[PBEsol] tetragonal CsRbH₂Br₄ (I422): unit cell volume = 509.8 Å³, number of formula units Z = 2
[r2SCAN] TaNbRh2In (Cmcm): unit cell volume (Z = 4) = 338.3 Å³